Calculations on Sr2AuUS5 in Cmc21 with r²SCAN yield a J_s of 0.072 T and a spin polarization ratio at the Fermi level of 57 %.

Calculations on MnRu4Al3 in Pmmm with r²SCAN yield a J_s of 0.29 T and a spin polarization ratio at the Fermi level of 23 %.

Calculations on Ag₄TeF₁₀ in I4/m with r²SCAN yield a J_s of 0.11 T and a spin polarization ratio at the Fermi level of -100 %.

With r²SCAN, we obtain for SrY₃ in P6̄m2 a J_s of 0.009 T and a spin polarization ratio at the Fermi level of -35 %.

With r2SCAN+U+rVV10, we obtain for CoBr2·4H2O in P21/c a J_s of 0.21 T.

Calculations on Tl₂MnUTe₄ in P2/m with r2SCAN+rVV10 yield a J_s of 0.31 T and a spin polarization ratio at the Fermi level of 100 %.

With r2SCAN+U, we obtain for Ca2Co3O8 in P-1 a J_s of 0.081 T.

With r²SCAN, we obtain for NbRuAs in P6̄2m a J_s of 0.12 T and a spin polarization ratio at the Fermi level of 57 %.